DFT results

According to r2SCAN+rVV10, Ba1 Bi2 Cu1 S4 in No. 63 has a distance to the convex hull of 109 meV per atom, an atomization energy per atom of 3.81 eV/atom, a density of states at the Fermi energy of 0.15 per eV per atom, a band value of the electronic specific heat coefficient of 2.88 mJ/(mol K²), a density of 6.38 g/cm3 and a formation energy with SOC of -0.804 eV/atom.